First-principles data

r2SCAN run on BaAu4Ga4 [I4/m] finished: volume of the unit cell = 386.3 Å³, number of atoms in the cell = 18
r2SCAN+rVV10 run on Cs2CrI4 [P-1] finished: conventional cell volume = 294.8 Å³, number of atoms in the cell = 7
PBEsol run on SrMgAuSi2 [I-4m2] finished: volume of the unit cell (10 atoms) = 199.6 Å³
r2SCAN+rVV10 run on C24H28B2N16O2Sr [P-1] finished: cell volume V = 759.9 Å³, number of atoms in the cell = 73
r2SCAN run on Ba7ScBi2O2 [I4/mmm] finished: unit cell volume = 919.1 Å³, number of formula units Z = 2
r2SCAN0 run on cadmium metasilicate [P2_1/c] finished: unit cell volume (60 atoms) = 751.2 Å³
HSE06 run on Ru3Ge [P6_3/mmc] finished: unit cell volume (8 atoms) = 108.0 Å³
r2SCAN run on NbZn2Tl [P4/mmm] finished: unit cell volume (Z = 1) = 68.52 Å³, volume per atom = 17.13 Å³
PBEsol run on MnFeSn4 [I422] finished: conventional cell volume = 220.9 Å³, number of atoms in the cell = 12, volume per atom = 18.41 Å³
PBEsol run on MgTiO3 [C2/m] finished: unit cell volume = 229.1 Å³, number of formula units Z = 4
rMS-RPBEl run on VNi [P4/mmm] finished: volume of the conventional unit cell (Z = 1) = 23.37 Å³
PBEsol run on Sc5Ni [P6_3/mmc] finished: conventional cell volume (12 atoms) = 255.0 Å³